DFT results

NaAsS<sub>2</sub> [P2<sub>1</sub>], wavelength: 1550 by at 1550 nm, r2SCAN carried to HSE06's gap by Miller's rule => maximum phase-matched effective nonlinear coefficient at 1550 nm 5.77 pm/V, d_eff²/n³ for phase-matched SHG at 1550 nm 2.57 pm²/V², Kurtz–Perry effective NLO coefficient d<sub>KP</sub> at a fundamental wavelength of 1550 nm 24.70 pm/V, second-order nonlinear coefficient d at 1550 nm for identically polarised fields, maximised over direction 55.06 pm/V